DFT results

hybrid DFT (HSE06) predicts that lanthanum yttriate in R-3 (biaxial ε∥ = +1.5%, (11-20) plane) (remark: doubtful) has a hole conductivity effective mass (directional harmonic mean) of 1.465 mₑ.

DFT (r2SCAN) gives La2Pt6Ge in C2/m a Ge-site Vzz of -6.34 ×10²¹ V/m² and a quadrupole asymmetry parameter for germanium of 0.15.

DFT (r2SCAN) predicts that MgNiAs in P4/nmm has a Ni quadrupolar coupling constant CQ (absolute value) of 7.87 MHz, a maximum nickel nuclear quadrupole resonance (NQR) frequency of 3.94 MHz, an As-site Vzz of -6.34 ×10²¹ V/m², a quadrupole asymmetry parameter for arsenic of 0.00, an As quadrupolar coupling constant CQ (absolute value) of 47.7 MHz and a maximum arsenic nuclear quadrupole resonance (NQR) frequency of 23.8 MHz.

DFT (r2SCAN) gives the O_i defect in NaLi2In6 in Immm an E_bind (single O interstitial) of 2.88 eV, a ΔV on adding one O atom of 6.8 Å³ and a ΔM_tot of the cell on adding one O atom of 0.00 μB.

DFT (r2SCAN) gives BaCa4Mg in P4/mmm a Ba-site Vzz of -6.76 ×10²¹ V/m², a quadrupole asymmetry parameter for barium of 0.00, a Ba quadrupolar coupling constant CQ (absolute value) of 38.6 MHz and a maximum barium nuclear quadrupole resonance (NQR) frequency of 19.3 MHz.

TASK gives aluminum orthovanadate in P2/c an electron band mass of 2.39 mₑ.

r2SCAN+rVV10 gives AgPb4O4Cl in P4/n a vibrational free energy F_vib at T = 50 K of 36 meV per atom, a vibrational free energy F_vib at T = 100 K of 30 meV per atom, a vibrational free energy F_vib at T = 200 K of 7 meV per atom, a vibrational free energy F_vib at T = 298 K of -26 meV per atom, a vibrational free energy F_vib at T = 600 K of -168 meV per atom and a vibrational free energy F_vib at T = 1000 K of -414 meV per atom.

DFT (r2SCAN) predicts that SnSiO3 in P2/c (evaluated at temperature T = 600 K) has a lattice contribution to the thermal conductivity along a within one grain of size 100 nm of 0.85 W/mK, a κL along b in a single 100 nm grain of 0.93 W/mK and a grain-interior phonon thermal conductivity parallel to c at 100 nm grain size of 0.92 W/mK.

RPBE predicts that Ca2In in Pnma has an E_ads(H) − E_ads(OH) (RPBE) of 1.63 eV.

r2SCAN + SOC predicts that valence-band holes in BiIn2GaS6 in P2_1/m has a peak relaxation-time-normalized power factor at 300 K of 15 ×10¹⁰ W/(m K² s), a peak relaxation-time-normalized power factor at 600 K of 23 ×10¹⁰ W/(m K² s) and a peak relaxation-time-normalized power factor at 900 K of 30 ×10¹⁰ W/(m K² s).

DFT (r2SCAN) predicts that Na5VO5 in Pbcm has an electron DOS mass mde of 16 mₑ, an effective conduction band density of states (300 K) of 1.5e+21 cm⁻³, an energy separation to the next conduction band of 0.00 eV, an effective hole mass of 43 mₑ, a hole DOS effective mass of 22 mₑ and an effective density of states for holes at T = 300 K of 2.5e+21 cm⁻³.

hybrid DFT (HSE06) gives a (2 1 0) slab of magnesium indate in P4_122 (terminated by a half-occupied layer of Mg2O4 over MgIn3O4, from the bulk band edges) a surface ionisation energy of 7.5 eV.